Computed values

compound & symmetry & method & remark & net moment per formula unit [μB] \\
\hline
monoclinic Cu$_3$Pt$_3$Ru$_4$Ir$_2$O$_{24}$ & P2 & r2SCAN meta-GGA & - & 0.00 \\
tetragonal Cd$_2$SbI & P4$_1$2$_1$2 & r²SCAN+rVV10 & - & 0.00 \\
hexagonal V$_3$CoBe$_3$B$_2$ & P-62m & r2SCAN meta-GGA & - & 0.00 \\
cubic Ce$_3$HgN & Pm-3m & DFT (PBE) & - & 2.41 \\
Au2InAlO4 & P-3m1 & r2SCAN meta-GGA & - & 0.00 \\
trigonal Pb$_2$Sb$_3$O$_9$Br & P-3 & HSE06+D3 & - & 0.00 \\
orthorhombic Sc$_2$Mn$_3$Si$_5$ & Ibam & r2SCAN meta-GGA & - & 0.64 \\
rhombohedral CdSnS$_2$ & R-3m & r²SCAN+rVV10 & - & 0.00 \\
orthorhombic Sr$_3$MnFeO$_7$ & Cmcm & r2SCAN meta-GGA & not the ground state & 7.00 \\
rhombohedral Nb$_4$CrCN$_4$ & R3m & optB86b-vdW & another spin order may be lower & 2.17 \\
monoclinic VHfSe$_3$Te & Pm & HSE06+D3(BJ) & another spin order may be lower & 1.56 \\
tetragonal Ta$_{12}$O$_{11}$ & I4/mmm & r2SCAN meta-GGA & - & 0.00 \\
cubic CdPo & F-43m & r2SCAN meta-GGA & - & 0.00 \\
rhombohedral BiAsTe$_3$ & R3m & r²SCAN+rVV10 & - & 0.00 \\
Co2Rh3Al3 & P4/mmm & SOGGA & another spin order may be lower & 3.47 \\
SrRu2As2 & I4/mmm & r²SCAN+rVV10 & - & 0.00 \\
orthorhombic LiFeVO$_4$ & Cmcm & DFT (PBEsol) & other calculations of this phase find no net moment & 4.00 \\
tetragonal Ir$_2$MnF$_{12}$ & I-42d & r2SCAN meta-GGA & another spin order may be lower & 1.01 \\
monoclinic SiAs & P2/m & r2SCAN meta-GGA & - & 0.00 \\
tetragonal EuGa$_2$Al$_2$ & I4/mmm & r2SCAN meta-GGA & - & 7.04 \\
Mg3FeCr8O16 & P1 & r²SCAN+U & - & 0.00 \\
hexagonal EuMg$_5$ & P6/mmm & r2SCAN meta-GGA & another spin order may be lower & 7.42 \\
YTiAu6 & Pmm2 & r2SCAN meta-GGA & - & 0.00 \\
monoclinic RbCuPdSe$_5$ & P2$_1$/m & r2SCAN meta-GGA & - & 0.00 \\
trigonal KSrUBr$_6$ & P-31c & r²SCAN+U & - & 3.00 \\
tetragonal Na$_2$MgHgP & P4/nmm & r²SCAN+rVV10 & - & 0.00 \\
RbLuZnS3 & Cmcm & r²SCAN+rVV10 & - & 0.00 \\
orthorhombic Ta$_8$V$_2$W$_2$O$_7$ & Cmmm & DFT (PBE) & - & 0.00 \\
cubic CsMgI$_3$ & Pm-3m & rev-vdW-DF2 & - & 0.00 \\
tetragonal Ba$_3$Sr$_2$Sc$_4$NbO$_{13}$ & P4/mmm & r2SCAN meta-GGA & the magnetic order is undecided & 0.87 \\
K3MnCl5 & P63/mcm & r²SCAN+rVV10 & - & 0.00 \\
orthorhombic IrNi$_4$ & Immm & r2SCAN meta-GGA & another spin order may be lower & 3.51 \\